Formula	Space group	Method	HSE06 conduction-band complexity factor	Smallest principal electron effective mass (HSE06) [m_0]	me* (HSE06, heaviest direction) [m_0]	Minimum same-k energy spacing from the lowest conduction band to the next near the conduction band minimum in HSE06 [eV]	Assured Nv*K* for electrons (HSE06)	Assured HSE06 electron DOS effective mass [m_0]
Mg4ZnO5	No. 139	HSE06	1	0.35	0.45	2.39	1	0.37